{"compound": "gold aluminum titanium selenide (AuAlTiSe4)", "space_group": "I-4", "method": "hybrid DFT (HSE06)", "conventional cell volume [Å³]": 360.5, "number of atoms in the cell": 14, "volume per atom [Å³]": 25.75}
{"compound": "potassium hexafluorogermanate", "space_group": "P-3m1", "method": "DFT (PBEsol)", "conventional cell volume [Å³]": 127.5, "number of atoms in the cell": 9}
{"compound": "beta-selenium dioxide", "method": "PET-OMat-S+D3(BJ) (machine-learned potential)", "conventional cell volume [Å³]": 175.6, "number of formula units Z": 4}
{"compound": "Zr-Ni-Bi compound Zr6NiBi2", "space_group": "P-62m", "method": "DFT (r2SCAN)", "conventional cell volume [Å³]": 199.4, "number of formula units Z": 1, "volume per atom [Å³]": 22.16}
{"compound": "Pb3S2Se", "space_group": "C2/c", "method": "PET-OMAD-S (machine-learned potential)", "conventional cell volume [Å³]": 638.9, "number of atoms in the cell": 24, "volume per atom [Å³]": 26.62}
{"compound": "FePt2Cu", "space_group": "P4/mmm", "method": "DFT (r2SCAN)", "conventional cell volume (Z = 1) [Å³]": 54.76, "volume per atom [Å³]": 13.69}
{"compound": "Cs2KRuH6", "space_group": "Fm-3m", "method": "DFT (LDA)", "conventional cell volume [Å³]": 646.2, "number of atoms in the cell": 40}
{"compound": "Mo-Fe compound MoFe5", "space_group": "C2/m", "method": "DFT (PBEsol)", "conventional cell volume [Å³]": 139.7, "number of formula units Z": 2}
{"compound": "Co-V compound CoV", "space_group": "Pm-3m", "method": "hybrid DFT (HSE06)", "conventional cell volume [Å³]": 24.56, "number of formula units Z": 1}
{"compound": "Cd6As3P", "space_group": "R-3m", "method": "DFT (LDA)", "conventional cell volume (hexagonal axes) [Å³]": 726.5, "number of formula units Z": 3, "volume per atom [Å³]": 24.22}
{"compound": "Pt-Ir-Al compound Pt3Ir2Al", "space_group": "Cmmm", "method": "SevenNet-0 (machine-learned potential)", "conventional cell volume [Å³]": 355.0, "number of atoms in the cell": 24}
{"compound": "Sn5Ge5Si2", "space_group": "Cm", "method": "DFT (PBEsol)", "conventional cell volume [Å³]": 649.7, "number of atoms in the cell": 24}
{"compound": "Al2SiTe", "space_group": "I-42d", "method": "DFT (r2SCAN)", "conventional cell volume [Å³]": 422.1, "number of atoms in the cell": 16}
{"compound": "NaPbLaCl6", "space_group": "P-31c", "method": "r2SCAN+rVV10", "conventional cell volume (Z = 2) [Å³]": 534.8}
{"compound": "Y2Pt2SbAs", "space_group": "P-4m2", "method": "DFT (PBE)", "conventional cell volume [Å³]": 139.1, "number of atoms in the cell": 6}
{"compound": "Mg-Au-Ga compound MgAu2Ga", "space_group": "P4/mmm", "method": "hybrid DFT (HSE06)", "conventional cell volume [Å³]": 68.81, "number of formula units Z": 1}
{"compound": "InGaB4As6", "space_group": "Cm", "method": "DFT (PBEsol)", "conventional cell volume [Å³]": 405.2, "number of formula units Z": 2}
{"compound": "Ra2BaCoO4(O2)", "space_group": "P-1", "method": "r2SCAN+U", "conventional cell volume [Å³]": 365.6, "number of formula units Z": 2, "volume per atom [Å³]": 18.28}
{"compound": "CsRb3Ge2Cl6Br2", "space_group": "Amm2", "method": "hybrid DFT (HSE06)", "conventional cell volume [Å³]": 958.4, "number of formula units Z": 2}
{"compound": "Fe2BiO", "space_group": "I41/amd", "method": "DFT (r2SCAN)", "conventional cell volume (Z = 4) [Å³]": 283.7}
{"compound": "Ni-Pt compound Ni3Pt", "space_group": "P63/mmc", "method": "hybrid DFT (HSE06)", "conventional cell volume [Å³]": 100.6, "number of formula units Z": 2, "volume per atom [Å³]": 12.57}
{"compound": "Ag-Sn compound AgSn", "space_group": "I41/amd", "method": "PET-OMAD-S (machine-learned potential)", "conventional cell volume [Å³]": 166.2, "number of atoms in the cell": 8}
{"compound": "Cs2Sr2AsBi", "space_group": "P4mm", "method": "DFT (r2SCAN)", "conventional cell volume [Å³]": 275.6, "number of atoms in the cell": 6}
{"compound": "Cu-Al compound Cu8Al3", "space_group": "C2/m", "method": "EAM (force field)", "conventional cell volume (Z = 2) [Å³]": 271.1}